First-principles data

compound; space group; theory; remark; result
Al4GaSb5; R3m, #160; HSE06; -; "conventional cell volume (hexagonal axes) 879.0 Å³; number of formula units Z 3"
InSr8N4; R-3m, #166; PET-OMat-S (machine-learned potential); -; "conventional cell volume (hexagonal axes) 1252 Å³; number of atoms in the cell 39"
NbMgO3; P-1, #2; r²SCANh; -; conventional cell volume (Z = 2) 109.9 Å³
MnS; Fm-3m, #225; HSE06; not the ground state; "conventional cell volume (8 atoms) 144.1 Å³; volume per atom 18.02 Å³"
CaV2O6; C2/c; r²SCAN+U; -; conventional cell volume (72 atoms) 1200 Å³
HgZnMg2Se4; Cm, #8; r2SCAN; -; "conventional cell volume 417.3 Å³; number of formula units Z 2"
BiMg2Ba2SbH2; P2_1/m, #11; PET-OMAD-S (machine-learned potential); -; conventional cell volume (Z = 2) 397.3 Å³
HfZnN2; I-42d, #122; HSE06; -; "conventional cell volume (16 atoms) 217.1 Å³; volume per atom 13.57 Å³"
ordered Ga0.8Al0.2N; P6_3mc, #186; r2SCAN; -; conventional cell volume (20 atoms) 223.6 Å³
PbSb; Fm-3m, #225; optB86b-vdW; -; "conventional cell volume 253.0 Å³; number of formula units Z 4"
TiMn4N5; I4/m, #87; r2SCAN; -; "conventional cell volume 188.6 Å³; number of atoms in the cell 20; volume per atom 9.430 Å³"
TiZrHfTe6; P3m1, #156; r²SCAN+D3(BJ); -; "conventional cell volume 264.6 Å³; number of atoms in the cell 9"
Sb4As2SeS2; C2/m, #12; PBEsol; -; conventional cell volume (18 atoms) 461.7 Å³
Pd3Cu; P63/mmc; PBEsol+SOC; -; conventional cell volume (8 atoms) 110.8 Å³
Mo2IrCuAl2; F222; PET-OMAD-S (machine-learned potential); -; "conventional cell volume (Z = 4) 352.1 Å³; volume per atom 14.67 Å³"
HgZn2Se3; Imm2; PBEsol; -; "conventional cell volume 291.3 Å³; number of formula units Z 2"
Ni2Nd2GeSi; P-6m2, #187; HSE06; -; "conventional cell volume 118.4 Å³; number of formula units Z 1"
SnFeBa2O6; Fm-3m, #225; r²SCAN+U; -; conventional cell volume (Z = 4) 532.4 Å³
ZnZr2Sb3; P-4m2, #115; r2SCAN; -; "conventional cell volume 135.7 Å³; number of formula units Z 1"
TiGdTeI5; P1, #1; r2SCAN; -; "conventional cell volume (Z = 1) 328.5 Å³; volume per atom 41.06 Å³"
Bi2CuAgO2Se2; P-4m2, #115; MACE-MPA-0 (machine-learned potential); -; "conventional cell volume (Z = 1) 149.4 Å³; volume per atom 18.68 Å³"
AlZnAgSc; F-43m, #216; LDA; -; conventional cell volume (16 atoms) 256.5 Å³
C16H12N2O5; P-1, #2; r²SCAN+rVV10; -; "conventional cell volume 661.5 Å³; number of formula units Z 2; volume per atom 9.450 Å³"
Ti2NbHfO8; P-4m2, #115; PBE; -; "conventional cell volume 127.4 Å³; number of formula units Z 1"
CuSrGe; P-6m2, #187; r2SCAN; -; "conventional cell volume 69.99 Å³; number of atoms in the cell 3"
Pb2MoTi3; Cmmm, #65; HSE06; -; conventional cell volume (12 atoms) 219.6 Å³
LiCo2Si; Fm-3m, #225; LDA; -; conventional cell volume (16 atoms) 152.6 Å³
Mn2CsP2; I4/mmm, #139; PBE; -; conventional cell volume (10 atoms) 215.3 Å³
scheelite-type CrSrO4; -; r2SCAN; -; conventional cell volume (Z = 4) 331.8 Å³
Al2MgS4; I-4, #82; r²SCAN+rVV10; -; "conventional cell volume 305.2 Å³; number of formula units Z 2"
Pt2WS4Te2; C2/m, #12; PBEsol; -; "conventional cell volume 382.2 Å³; number of atoms in the cell 18"
KI; Cmcm, #63; PET-MAD-S 1.6 (machine-learned potential); -; conventional cell volume (8 atoms) 332.4 Å³